Calculated properties

r²SCAN+U predicts that SrFeP2O7 [P2_1/c] has a TCW of -4.4 K. r2SCAN predicts that Cs2KMn(CN)6 [P2_1/c] has a TCW of 0.49 K. r²SCAN+U gives Na3Cr3TiO8 [R-3m] a TCW of -98 K. r²SCAN+U predicts that Na4NiTeO6 [P-1] has a TCW of 20 K. r²SCAN+U predicts that Co3(BO3)(PO4) [Cm] has a TCW of -24 K. r²SCAN+U+rVV10 gives the thallium cobalt chloride Tl2CoCl4 [P2_1/m] a TCW of -5.9 K. r2SCAN gives intermetallic TaCrMn [Imma] (remark: With all its spins parallel, the crystal lies 7.5 meV per spin above this order in r2SCAN, which is far less than in the model. So its spins don't follow the model, and none of these values can be relied on) a TCW of 404 K. r²SCAN+U gives alpha-PbNi(SeO3)2 a TCW of -23 K. r2SCAN gives intermetallic Nb2FePt [P4/mmm] a TCW of 276 K. r2SCAN gives VCrGeC [P-3m1] (remark: With all its spins parallel, the crystal lies 72 meV per spin above this order in r2SCAN, which is far more than in the model. So its spins don't follow the model, and none of these values can be relied on) a TCW of 575 K. r²SCAN+rVV10 gives C6H14Cl2FeNO5 [P-1] a TCW of -95 K. r²SCAN+U gives the lanthanum cobalt fluoride La2CoF8 [C2/m] a TCW of -0.96 K. r2SCAN predicts that Gd2Ge2O7 [P1] has a TCW of -3.8 K.